First-principles data

Within r2SCAN+rVV10, BaGa2Se6Si (P1, #1) (for T = 300 K) is found to have a lattice thermal conductivity within one 100 nm grain (a) of 0.70 W/(m K), a lattice thermal conductivity within one 100 nm grain (b) of 0.77 W/(m K) and a lattice thermal conductivity within one 100 nm grain (c) of 0.69 W/(m K).